DFT results

gamma-TiAl (space group P4/mmm, tetragonal)
functional: LDA
DOS near EF (about ±0.2 eV): 0.909 states/eV per atom
avg. Fermi velocity vF: 3.696 10⁵ m/s
intraband plasma frequency ωp (isotropic average): 4.922 eV
intraband plasma frequency ωp (E ∥ ab): 5.103 eV
Drude plasma frequency for light polarized along c: 4.538 eV
bulk resistivity × MFP, directional mean: 8.571 10⁻¹⁶ Ω m²

YIO4 (space group Cmcm, orthorhombic)
functional: r2SCAN+rVV10
net spin moment: 0.00 μ_B/atom

ZnFe3O2(PO4)2 (space group P21/m, monoclinic)
functional: r2SCAN+U
ρ_calc: 4.25 g/cm³
energy above the convex hull of competing phases: 7 meV/atom

Sr2PdTiO6 (space group R-3)
functional: r²SCAN
ΔHf: -2.53 eV atom⁻¹

ordered Hg0.5Zn0.5Se (space group P3m1, trigonal)
functional: PET-OMAD-S (machine-learned potential)
softest optical mode frequency at q = 0 (negative if unstable): 31.18 cm-1

LiH (space group Fm-3m)
functional: PBE
bulk modulus K: 36 GPa
lab value: bulk modulus 31.67 GPa (single crystal, 298 K, natural Li isotopes, adiabatic)

NaEu2O3 (space group Immm, orthorhombic)
functional: r²SCAN
elastic shear modulus: 52 GPa
E: 132 GPa

ordered Ta0.5Nb0.5P (space group Cm, monoclinic), Ge_P center (site 3 of 6), substitution level 1/18
functional: PBEsol
DOS near EF (about ±0.4 eV): 0.291 states/eV per atom